Computed values

YCuSe₂ [P3m1] was studied in DFT (PBEsol), where its unit cell volume (Z = 1) equals 89.19 Å³.

Within CHGNet 0.3.0+D3(BJ) (machine-learned potential), C₂₀H₁₄F₄O₄ [P1̄] (remark: doubtful: it relaxed to a cell whose proportions differ from the given one's by over 8%) is found to have a unit cell volume (Z = 1) of 420.5 Å³.

ZrTi3O8 [C222] was studied in DFT (PBE), where its unit cell volume equals 297.5 Å³ and its number of atoms in the cell equals 24.

Within r2SCAN meta-GGA, alpha-Al2S3 [P61] is found to have a unit cell volume (Z = 6) of 657.0 Å³ and a volume per atom of 21.90 Å³.

L12 AuCu3 [Pm-3m] was studied in PET-MAD-S 1.6 (machine-learned potential), where its unit cell volume equals 52.48 Å³, its number of atoms in the cell equals 4 and its volume per atom equals 13.12 Å³.

Within r2SCAN+U, Cs₂LiV₃F₁₂ [R3̄] is found to have a unit cell volume (hexagonal axes) of 834.3 Å³, a number of formula units Z of 3 and a volume per atom of 15.45 Å³.

Within r2SCAN meta-GGA, Cd5AgIn2 [I4/mmm] is found to have a unit cell volume (16 atoms) of 350.3 Å³ and a volume per atom of 21.90 Å³.

TaMo₃ [P4/mmm] was studied in DFT (PBEsol), where its unit cell volume (Z = 1) equals 63.35 Å³.

In₄AuSb₅ [I4̄] was studied in HSE06 hybrid DFT, where its unit cell volume (Z = 2) equals 673.3 Å³.

Within SevenNet-0 (machine-learned potential), NpP [P-6m2] is found to have a unit cell volume of 45.06 Å³, a number of formula units Z of 1 and a volume per atom of 22.53 Å³.

LiCdP [R3̄m] was studied in r2SCAN meta-GGA, where its unit cell volume (hexagonal axes) equals 343.9 Å³ and its number of atoms in the cell equals 18.

Ni₇Pd₂ [P3̄1m] was studied in EAM (force field), where its unit cell volume equals 107.3 Å³ and its number of formula units Z equals 1.